Computed values

* In5P2As3 [C2]: SevenNet-0 (machine-learned potential) VRH shear modulus G 20.09 GPa, Hill Young's modulus EH 52.76 GPa, Voigt-Reuss-Hill Poisson ratio ν_VRH 0.314, theoretical Vickers hardness (Hv, empirical model) 3.033 GPa, vL (polycrystal) 3.812 km/s, transverse elastic wave velocity in the polycrystal 1.987 km/s
* Ag2CaSnSe4 [I-42m]: SevenNet-l3i5 (machine-learned potential) VRH shear modulus G 6.03 GPa, Hill Young's modulus EH 17.12 GPa, elastic modulus C11 48.75 GPa, elastic modulus C12 42.38 GPa, elastic modulus C13 34.05 GPa, elastic modulus C33 31.83 GPa
* monoclinic Zn3Cd2S2Te3 [Cm]: PBEsol VRH shear modulus G 21.56 GPa, Hill Young's modulus EH 57.03 GPa, maximum phonon frequency at Γ (simulation cell) 298.2 cm^-1, Cd5S2Te3–Zn5S2Te3 mixing energy (Imm2 endmembers as reference) 3.958 meV/atom, Voigt-Reuss-Hill Poisson ratio ν_VRH 0.323, vL (polycrystal) 3.882 km/s
* triclinic ZnIn3AsTe4 [P1], ordering with P1 symmetry, 44% of pairs unlike: PET-OMat-S (machine-learned potential) VRH shear modulus G 15.60 GPa, Hill Young's modulus EH 38.82 GPa, maximum phonon frequency at Γ (simulation cell) 214.3 cm^-1, energy difference ΔE with respect to the P1 arrangement having 50% dissimilar-atom pairs 3.745 meV/atom, Voigt-Reuss-Hill Poisson ratio ν_VRH 0.244, vL (polycrystal) 2.922 km/s
* hexagonal Y3IrNi2Al3 [P-62m]: PET-OMat-S (machine-learned potential) VRH shear modulus G 23.33 GPa, Hill Young's modulus EH 64.70 GPa, elastic modulus C11 126.8 GPa, elastic modulus C12 67.80 GPa, elastic modulus C13 91.69 GPa, elastic modulus C33 100.3 GPa
* Sr2UNiO6 [Fm-3m]: CHGNet 0.3.0 (machine-learned potential) VRH shear modulus G 25.20 GPa, Hill Young's modulus EH 70.72 GPa, elastic modulus C11 196.9 GPa, elastic modulus C12 84.16 GPa, elastic modulus C44 13.69 GPa, Voigt-Reuss-Hill Poisson ratio ν_VRH 0.403
* 2H-copper gallium oxide [P63/mmc]: PET-OMAD-S (machine-learned potential) VRH shear modulus G 55.42 GPa, Hill Young's modulus EH 149.3 GPa, E − E(R-3m) 0.16 meV/atom, Voigt-Reuss-Hill Poisson ratio ν_VRH 0.347, vL (polycrystal) 6.130 km/s, transverse elastic wave velocity in the polycrystal 2.968 km/s
* monoclinic Ca6STeSe4 [C2/m]: PET-MAD-S 1.6 (machine-learned potential) VRH shear modulus G 33.80 GPa, Hill Young's modulus EH 82.64 GPa, Voigt-Reuss-Hill Poisson ratio ν_VRH 0.222, vL (polycrystal) 5.052 km/s, transverse elastic wave velocity in the polycrystal 3.018 km/s, elastic-constant Debye temperature TD 332.7 K
* VW2 [C2/m]: SevenNet-0 (machine-learned potential) VRH shear modulus G 35.21 GPa, Hill Young's modulus EH 101.4 GPa, Voigt-Reuss-Hill Poisson ratio ν_VRH 0.439, vL (polycrystal) 4.633 km/s, transverse elastic wave velocity in the polycrystal 1.524 km/s, elastic-constant Debye temperature TD 208.1 K
* orthorhombic Hg2Zn3S4Se [Imm2]: Stillinger-Weber (force field) VRH shear modulus G 22.83 GPa, Hill Young's modulus EH 62.16 GPa, Voigt-Reuss-Hill Poisson ratio ν_VRH 0.362, vL (polycrystal) 4.200 km/s, transverse elastic wave velocity in the polycrystal 1.956 km/s, elastic-constant Debye temperature TD 232.7 K
* tetragonal In4NP2Sb [P-4m2]: SevenNet-l3i5 (machine-learned potential) VRH shear modulus G 23.60 GPa, Hill Young's modulus EH 62.77 GPa, elastic modulus C11 97.35 GPa, elastic modulus C12 41.02 GPa, elastic modulus C13 50.09 GPa, elastic modulus C33 77.31 GPa
* monoclinic scandium oxysulfide (Sc2O2S) [C2/c]: SevenNet-l3i5 (machine-learned potential) VRH shear modulus G 43.84 GPa, Hill Young's modulus EH 117.2 GPa, Voigt-Reuss-Hill Poisson ratio ν_VRH 0.337, vL (polycrystal) 7.028 km/s, transverse elastic wave velocity in the polycrystal 3.485 km/s, elastic-constant Debye temperature TD 481.3 K